At the DFT (r2SCAN) level, amorphous In74Mg26 oxide (remark: a learned potential made the glass) shows a static relative permittivity εr of 14.315.

According to DFT (r2SCAN), a-ITO (In:Sn = 62:38) (remark: a learned potential made the glass) has a static relative permittivity εr of 15.357.

According to DFT (r2SCAN), a-Te-Si-Se (28 at.% Si and 7 at.% Se, balance Te) (remark: a learned potential made the glass) has a static relative permittivity εr of 11.268.

According to DFT (r2SCAN), a-SiZrON (34.5 at.% Si, 6.6 at.% Zr, 12.4 at.% O and 46.5 at.% N) (remark: a learned potential made the glass) has a static relative permittivity εr of 9.722.

According to DFT (r2SCAN), amorphous In90Sn5W5 oxide (remark: a learned potential made the glass) has a static relative permittivity εr of 17.128.

According to DFT (r2SCAN), a-Se-Ge-Te (27 at.% Ge and 17 at.% Te, balance Se) (remark: a learned potential made the glass) has a static relative permittivity εr of 10.015.

At the DFT (r2SCAN) level, a-Te-S-Ge (35 at.% S and 13 at.% Ge, balance Te) (remark: a learned potential made the glass) shows a static relative permittivity εr of 19.070.

At the DFT (r2SCAN) level, a-Ti-Hf-O (cation ratio Ti:Hf = 56:44) (remark: a learned potential made the glass) shows a static relative permittivity εr of 24.863.